{"formula": "emplectite CuBiS2", "xc": "r²SCAN", "unit cell volume [Å³]": 352.0, "number of formula units Z": 4}
{"formula": "CoCu8", "sg": "I4/mmm, tetragonal", "xc": "GGA-PBEsol", "cell volume V (Z = 2) [Å³]": 202.2, "volume per atom [Å³]": 11.23}